Computed values

We ran DFT-PBEsol on MnB2 in No. 194 and found that its unit cell volume (Z = 4) is 89.92 Å³.
When SrYScTe4 in P2/m is calculated with DFT-r2SCAN, the unit cell volume (Z = 1) is 252.8 Å³ and the volume per atom is 36.12 Å³.
We ran PET-OMat-S (machine-learned potential) on Al2O3 in Pbca and found that its unit cell volume is 346.6 Å³ and its number of atoms in the cell is 40.
When HfTiSi4 in No. 22 is calculated with DFT-PBE, the unit cell volume is 368.0 Å³, the number of formula units Z is 4 and the volume per atom is 15.33 Å³.